Calculated properties

formula & space group & system & method & remark & calculated band gap [eV] \\
\hline
Na$_3$NdY$_2$S$_6$ & C2/m & - & hybrid DFT (HSE06) & 4f levels left out & 3.20 \\
CaPd(BO3)2 & R-3 & - & hybrid DFT (HSE06) & - & 3.43 \\
C$_3$H$_6$N$_{10}$Se$_3$ & P1 & at p = 2 GPa & rev-vdW-DF2 & - & 0.16 \\
InAl$_3$Sb$_4$ & Pmm2 & -0.8% uniaxial deformation along [100] & DFT (r2SCAN) & - & 1.20 \\